Calculated properties

[MACE-MPA-0 (machine-learned potential)] Sr12Ag2MgIn (Cmmm): unit cell volume (Z = 2) = 1409 Å³, volume per atom = 44.03 Å³
[DFT (r2SCAN)] Fe2TiO5 (Cmcm): unit-cell volume (Z = 4) = 362.2 Å³, volume per atom = 11.32 Å³
[r²SCAN+rVV10] LaSbTe (P4/nmm): cell volume = 187.1 Å³, number of atoms in the cell = 6, volume per atom = 31.18 Å³
[HISS] Ga₄AlP₅ (I4̄, no. 82): unit cell volume = 401.5 Å³, number of formula units Z = 2, volume per atom = 20.07 Å³
[DFT-PBEsol] Al₃Ga₂AsSb₄ (Cm, no. 8): unit cell volume (20 atoms) = 554.5 Å³
[DFT-PBEsol] vacancy-ordered double perovskite cesium hexachloroplatinate (Fm3̄m, no. 225): unit cell volume (36 atoms) = 1060 Å³
[DFT (r2SCAN)] Y₃Th (Pnma, no. 62): unit cell volume = 528.0 Å³, number of atoms in the cell = 16
[HSE06+D3] kochkarite (PbBi₄Te₇): unit cell volume = 388.8 Å³, number of atoms in the cell = 12, volume per atom = 32.40 Å³
[rMS-RPBEl] InGa₃BBi₅ (R3m, no. 160): cell volume V (hexagonal axes) = 947.5 Å³, number of formula units Z = 3
[DFT (r2SCAN)] Yb₂ZnS₄ (Pnma, no. 62): cell volume V (Z = 4) = 650.2 Å³
[r²SCAN+rVV10] Sr₄AsPBr₂ (P2/m, no. 10): unit cell volume (Z = 1) = 255.4 Å³
[DFT-PBEsol] La₂FeRhSi₄ (Pm, no. 6): unit cell volume (Z = 1) = 143.9 Å³, volume per atom = 17.99 Å³
[DFT (LDA)] Ba₂PSbO₆ (Fm3̄m, no. 225): volume of the unit cell = 512.5 Å³, number of atoms in the cell = 40
[DFT (r2SCAN)] Np4CN3 (Pm-3m): conventional cell volume (Z = 1) = 124.9 Å³
[DFT (r2SCAN)] Ge₃Te₄ (R3̄m, no. 166): cell volume V (hexagonal axes, Z = 3) = 626.9 Å³
[SevenNet-0 (machine-learned potential)] LaCu₂ (P6/mmm, no. 191): cell volume (3 atoms) = 61.66 Å³